DFT results

With PET-OMAD-S (machine-learned potential), we obtain for YScCu2Ga2 (space group #164) a c44 of 41.17 GPa, a ν_VRH of 0.262, a polycrystalline longitudinal elastic wave velocity v_l of 4.885 km/s, a v_t (polycrystal) of 2.773 km/s and a Θ_D (elastic) of 354.4 K.

With DFT (PBEsol), we obtain for Ba2Pt2Pd2As3 (space group #119) (keeping the Ba2Pt2Pd2P3 lattice) a c44 of 42.62 GPa, a ν_VRH of 0.369, a polycrystalline longitudinal elastic wave velocity v_l of 4.497 km/s, a v_t (polycrystal) of 2.046 km/s and a Θ_D (elastic) of 254.4 K.

Calculations on YLuO3 (space group #155) with PET-OMat-S (machine-learned potential) yield a c44 of 72.55 GPa, a ν_VRH of 0.298, a polycrystalline longitudinal elastic wave velocity v_l of 5.686 km/s, a v_t (polycrystal) of 3.052 km/s and a Θ_D (elastic) of 419.5 K.

Calculations on SrAg2Al2 (space group P4/nmm) with PET-MAD-S 1.6 (machine-learned potential) yield a c44 of 31.24 GPa, a ν_VRH of 0.316, a polycrystalline longitudinal elastic wave velocity v_l of 4.138 km/s, a v_t (polycrystal) of 2.145 km/s and a Θ_D (elastic) of 254.9 K.

With SevenNet-l3i5 (machine-learned potential), we obtain for Sr2TiO3F2 (space group #129) a c44 of 28.37 GPa, a ν_VRH of 0.327, a polycrystalline longitudinal elastic wave velocity v_l of 5.553 km/s, a v_t (polycrystal) of 2.816 km/s and a Θ_D (elastic) of 385.3 K.

Calculations on Sr2BiBr2 (space group #139) with SevenNet-0 (machine-learned potential) yield a c44 of 7.81 GPa, a ν_VRH of 0.339, a polycrystalline longitudinal elastic wave velocity v_l of 3.165 km/s, a v_t (polycrystal) of 1.562 km/s and a Θ_D (elastic) of 157.1 K.

Calculations on ScZrBi (space group #139) with PET-OMAD-S (machine-learned potential) yield a c44 of 32.18 GPa, a ν_VRH of 0.303, a polycrystalline longitudinal elastic wave velocity v_l of 3.926 km/s, a v_t (polycrystal) of 2.086 km/s and a Θ_D (elastic) of 242.6 K.

With PET-OMat-S (machine-learned potential), we obtain for Mn2Mo3Pt2Ni3 (space group #123) a c44 of 124.2 GPa, a ν_VRH of 0.311, a polycrystalline longitudinal elastic wave velocity v_l of 5.153 km/s, a v_t (polycrystal) of 2.697 km/s and a Θ_D (elastic) of 375.1 K.

Calculations on Cu2AlTlSe4 (space group #82) with DFT (PBEsol) yield a c44 of 32.30 GPa, a ν_VRH of 0.338, a polycrystalline longitudinal elastic wave velocity v_l of 3.950 km/s, a v_t (polycrystal) of 1.953 km/s and a Θ_D (elastic) of 229.1 K.

With EAM (force field), we obtain for ZrTaAg (space group #129) a c44 of 67.02 GPa, a ν_VRH of 0.353, a polycrystalline longitudinal elastic wave velocity v_l of 4.154 km/s, a v_t (polycrystal) of 1.982 km/s and a Θ_D (elastic) of 246.4 K.

With PET-OMat-S (machine-learned potential), we obtain for TaNbTi4Mo2 (space group P-4m2) a c44 of 29.26 GPa, a ν_VRH of 0.407, a polycrystalline longitudinal elastic wave velocity v_l of 4.806 km/s, a v_t (polycrystal) of 1.903 km/s and a Θ_D (elastic) of 250.2 K.

Calculations on Mg2Sc2Ir4B (space group #139) with PET-OMat-S (machine-learned potential) yield a c44 of 35.25 GPa, a ν_VRH of 0.324, a polycrystalline longitudinal elastic wave velocity v_l of 4.546 km/s, a v_t (polycrystal) of 2.319 km/s and a Θ_D (elastic) of 310.8 K.